Calculated properties

BEEF-vdW, on RPBE's structures predicts that a (0 1 3)-oriented surface of Ir₂Si [Pnma, orthorhombic] has a ΔE_ads of O* (DFT, BEEF-vdW) of -0.09 eV, a CO adsorption energy (BEEF-vdW) of -2.31 eV and a BEEF-vdW adsorption energy difference E_ads(O) − E_ads(CO) of 2.22 eV.